DFT results

Crystal & Space group & Case & Method & Result \\
\hline
epsilon-bismuth(III) oxide & Pccn & Sn_Bi, at the defect's most favorable μ limit & r2SCAN with HSE06 band edges & defect formation energy E^f for a mid-gap Fermi level 1.45 eV \\
LaScSe2 & R-3m & - & mTASK & DOS near E_F (about ±0.2 eV) 0.500 states/eV per atom; average Fermi velocity 6.078 10⁵ m/s \\
InAl3N2As2 & Cm & - & r²SCAN & volume per atom 17 Å^3/atom \\
double perovskite Cs2NaBiF6 & - & - & r²SCAN & shortest Bi–F bond length 2.27 Å; shortest Na–F bond length 2.31 Å; shortest Cs–F bond length 3.24 Å \\
BaAgBiCl6 & P-31c & - & r2SCAN+rVV10 & bismuth 6p occupation number per atom 1.9; chlorine 3p occupation number per atom 5.6; normalized first moment of the occupied Cl 3p projected density of states about the VBM -2.34 eV \\
CeAuBr6 & C2/m & - & r2SCAN+rVV10 & conduction-band effective mass 3.40 m0 \\
MgCrAu6 & P4/mmm & - & r2SCAN+SOC & orbital contribution to the Cr magnetic moment with spins oriented along the c axis -0.040 μB \\
Ca2AgSb & P4/mmm & - & r2SCAN+rVV10 & Ca 3d projected DOS at the Fermi level (states/eV per Ca atom) 0.16; Ag 4d projected DOS at the Fermi level (states/eV per Ag atom) 0.021; Sb 5s projected DOS at the Fermi level (states/eV per Sb atom) 0.009; Sb 5p projected DOS at the Fermi level (states/eV per Sb atom) 0.40 \\